[DFT (r2SCAN)] Ho2Pd2SbTe in P-4m2: conventional cell volume (6 atoms) = 141.3 Å³
[DFT (r2SCAN)] monoclinic PON (phosphorus oxynitride) in Cc, no. 9: conventional cell volume = 150.0 Å³, number of formula units Z = 4
[PET-OMat-S (machine-learned potential)] hexagonal YRu3Si2 (yttrium ruthenium silicide) in P6/mmm, no. 191: conventional cell volume (6 atoms) = 97.02 Å³
[DFT (r2SCAN)] CdSe in Fm-3m: conventional cell volume = 184.3 Å³, number of atoms in the cell = 8
[MACE-MPA-0+D3(BJ) (machine-learned potential)] hexagonal WS2 (tungsten disulphide) in P6_3/mmc, no. 194: conventional cell volume = 107.6 Å³, number of formula units Z = 2
[DFT (PBEsol)] tetragonal RuRh2Pt intermetallic in P4/mmm, no. 123: conventional cell volume = 55.30 Å³, number of atoms in the cell = 4
[DFT (PBEsol)] BiSn2Te4 in R-3m: conventional cell volume (hexagonal axes) = 669.9 Å³, number of formula units Z = 3, volume per atom = 31.90 Å³
[PET-OMat-S (machine-learned potential)] orthorhombic HfCoAs (hafnium cobalt arsenide) in Pnma, no. 62: conventional cell volume (Z = 4) = 179.4 Å³
[DFT (r2SCAN)] tetragonal CrCu2 intermetallic in I4/mmm, no. 139 (remark: not the ground state; doubtful): conventional cell volume = 68.26 Å³, number of formula units Z = 2
[DFT (r2SCAN)] tetragonal HfZrSe4 (hafnium zirconium selenide) in P-4m2, no. 115: conventional cell volume = 143.3 Å³, number of formula units Z = 1
[r2SCAN+rVV10] monoclinic Fr2Mg2Te3 (francium magnesium telluride) in C2/m, no. 12: conventional cell volume (14 atoms) = 574.1 Å³
[DFT (r2SCAN)] rhombohedral Be4ZnS5 (beryllium zinc sulfide) in R3m, no. 160: conventional cell volume (hexagonal axes, 30 atoms) = 463.1 Å³
[DFT (PBEsol)] hexagonal RbO (rubidium oxide) in P6_3/mmc, no. 194: conventional cell volume (8 atoms) = 164.1 Å³
[DFT (LDA)] Zn2Sn2AsSb3 in C2: conventional cell volume = 460.1 Å³, number of formula units Z = 2, volume per atom = 28.75 Å³
[HSE12s] rhombohedral MgCdMn2Te4 (magnesium cadmium manganese telluride) in R3m, no. 160 (remark: not the ground state): conventional cell volume (hexagonal axes) = 815.8 Å³, number of formula units Z = 3, volume per atom = 33.99 Å³
[DFT (r2SCAN)] double perovskite Ba2YOsO6: conventional cell volume = 586.8 Å³, number of formula units Z = 4